Simulation summary

DFT (r2SCAN) gives Al₂Zn₃Ba (No. 63) a states at the Fermi level per eV per atom of its element (Ba 5d) of 0.48, a states at the Fermi level per eV per atom of its element (Zn 3d) of 0.009 and a states at the Fermi level per eV per atom of its element (Al 3p) of 0.20. DFT (r2SCAN) gives Tl₂PdSr (No. 63) a reflectance (450 nm) of 53 %, a reflectance (550 nm) of 58 %, a reflectance (633 nm) of 56 % and a reflectance (650 nm) of 55 %. DD-RSH-CAM predicts that Se-site F in Mg₂SeS (No. 166) (remark: further charges may be stable) has a transition level above valence band (+1/-1) of 3.20 eV and a transition level below conduction band (+1/-1) of 0.21 eV. r2SCAN+rVV10 predicts that Si at infinite dilution in 1T'-MoTe₂ (remark: it replaces Te; with a chemical potential of -0.29 eV for the replaced atom) has a heat of solution from its element of 0.63 eV. r2SCAN+rVV10 gives AlInMgTe₄ (No. 82) (at 600 K) a frequency below which heat is carried (50%) of 29 cm-1 and a frequency below which heat is carried (90%) of 66 cm-1. r2SCAN+rVV10 gives amorphous Te₀.₄₂Ge₀.₃₄Se₀.₂₄ (remark: a learned potential made the glass) a mean Born charge (Ge) of 2.15 e, a mean Born charge (Se) of -1.68 e and a mean Born charge (Te) of -0.77 e. WC gives TaNbGe (No. 139) (remark: doubtful: it includes the strain energy of another functional's geometry) an energy of formation of -0.33 eV/atom. HSE03+SOC gives ZnAu₅Ag₄ (No. 10) (-0.5% uniaxial strain along [100]) a density of states within about 0.2 eV of the Fermi level of 0.259 states/eV per atom. DFT (r2SCAN) gives K5H4Br (Immm) (on the lattice of K5H4Cl) a computed band gap of 4.06 eV. DFT (r2SCAN) gives Zn₂SiO₅ (No. 44) a rms displacement at 298 K (O, a) of 0.104 Å, a rms displacement at 298 K (O, b) of 0.106 Å and a rms displacement at 298 K (O, c) of 0.114 Å. DFT (r2SCAN) gives Sb₃O₄F (No. 14) (at 300 K) a frequency below which heat is carried (50%) of 30 cm-1 and a frequency below which heat is carried (90%) of 167 cm-1. DFT (r2SCAN) gives AlGa₂Mg (No. 123) a field gradient Vzz (Mg) of 0.12 ×10²¹ V/m², a field gradient's asymmetry (Mg) of 0.00, a quadrupole coupling size (Mg) of 0.558 MHz, a highest NQR line (Mg) of 0.168 MHz, a field gradient Vzz (Ga) of -2.87 ×10²¹ V/m² and a field gradient's asymmetry (Ga) of 0.46. DD-RSH-CAM gives a F monovacancy in double perovskite ScNaCs₂F₆ a transition level above valence band (+1/0) of 9.62 eV, a transition level below conduction band (+1/0) of 3.65 eV, a transition level above valence band (0/-1) of 11.54 eV and a transition level below conduction band (0/-1) of 1.73 eV. DFT (r2SCAN) predicts that AgCa₂Ge₂ (No. 127) has a states at the Fermi level of 0.42 per eV per atom. r2SCAN+U gives MnPtTiO6 (P-31c) a distance to the next valence band of its spin of 0.00 eV. r2SCAN with HSE06 band edges gives Ga on Ge's site in Ga2GeO5 (Cmcm) (in the growth that favours it most) a formation energy with Fermi level in mid gap of 0.78 eV.